{"compound": "Mg2CrRh5B2", "space_group": "P4/mbm", "method": "r2SCAN", "E above hull [meV/atom]": 0.0, "cohesive energy per atom [eV/atom]": 5.16, "N(EF) [per eV per atom]": 0.27, "Sommerfeld parameter γ from the bare DOS at EF [mJ/(mol K²)]": 6.3, "ρ [g cm⁻³]": 8.26}
{"compound": "Ta-Mn-Ru-Al compound TaMnRuAl", "space_group": "#99", "method": "r2SCAN", "E above hull [meV/atom]": 120, "cohesive energy per atom [eV/atom]": 5.69, "N(EF) [per eV per atom]": 0.43, "Sommerfeld parameter γ from the bare DOS at EF [mJ/(mol K²)]": 4.04, "ρ [g cm⁻³]": 10.48, "E_form (SOC) [eV/atom]": -0.422}
{"compound": "CaGa", "space_group": "Cmcm", "method": "r2SCAN", "phonon contribution to the entropy (T = 50 K) [J/(mol K)]": 9.2, "phonon contribution to the entropy (T = 100 K) [J/(mol K)]": 28.2, "phonon contribution to the entropy (T = 200 K) [J/(mol K)]": 57.2, "phonon contribution to the entropy (T = 298 K) [J/(mol K)]": 76.0, "phonon contribution to the entropy (T = 600 K) [J/(mol K)]": 110.2, "phonon contribution to the entropy (T = 1000 K) [J/(mol K)]": 135.6}
{"compound": "amorphous Si70Zn30 oxide", "method": "r2SCAN+rVV10", "remark": "a learned potential made the glass", "vibrational entropy S_vib at 300 K [k_B per atom]": 2.00, "vibrational zero-point energy [meV/atom]": 94.0}
{"compound": "barium rhodium palladium antimonide (BaRhPdSb2)", "space_group": "#129", "method": "PBEsol+DMFT", "coefficient of the T-linear term in the electronic heat capacity [mJ/(mol K²)]": 6.650}
{"compound": "B82-Zr2Al", "method": "r2SCAN", "phonon contribution to the entropy (T = 50 K) [J/(mol K)]": 7.8, "phonon contribution to the entropy (T = 100 K) [J/(mol K)]": 29.7, "phonon contribution to the entropy (T = 200 K) [J/(mol K)]": 68.1, "phonon contribution to the entropy (T = 298 K) [J/(mol K)]": 94.8, "phonon contribution to the entropy (T = 600 K) [J/(mol K)]": 144.9, "phonon contribution to the entropy (T = 1000 K) [J/(mol K)]": 182.7}
{"compound": "Sc8PdZn2", "space_group": "C2/m", "method": "r2SCAN", "E above hull [meV/atom]": 65, "cohesive energy per atom [eV/atom]": 3.85, "N(EF) [per eV per atom]": 0.84, "Sommerfeld parameter γ from the bare DOS at EF [mJ/(mol K²)]": 21.7, "ρ [g cm⁻³]": 4.24}
{"compound": "Re-Ni-Sn compound ReNiSn", "space_group": "#129", "method": "PBEsol+DMFT", "coefficient of the T-linear term in the electronic heat capacity [mJ/(mol K²)]": 5.526}
{"compound": "tungsten iron scandium nitride (WFe2ScN)", "space_group": "#123", "method": "PBEsol+DMFT", "coefficient of the T-linear term in the electronic heat capacity [mJ/(mol K²)]": 50.35}
{"compound": "amorphous Sn-Mg-Zr-Zn-O (cation ratio Sn:Mg:Zr:Zn = 42:30:20:8)", "method": "r2SCAN+rVV10", "remark": "a learned potential made the glass", "vibrational entropy S_vib at 300 K [k_B per atom]": 2.27, "vibrational zero-point energy [meV/atom]": 68.5}
{"compound": "CaLaNiNbO6", "space_group": "#2", "method": "a learned potential, harmonic, at constant volume, without any electrons' part, on a structure that the potential relaxed and DFT didn't", "MLIP harmonic CV(298 K) [J/(mol K)]": 197}
{"compound": "Sc-Zr-Rh compound ScZrRh2", "space_group": "#225", "method": "r2SCAN", "lowest q = 0 optical phonon frequency ν_opt (minus sign if imaginary) [cm-1]": 121.3, "mean linear thermal expansivity at 300 K [10⁻⁶/K]": 9.749, "mode-averaged Grüneisen parameter at T = 300 K": 2.030, "Cp at 300 K [J/(mol K)]": 98.92, "standard entropy at 298.15 K [J/(mol K)]": 146.76}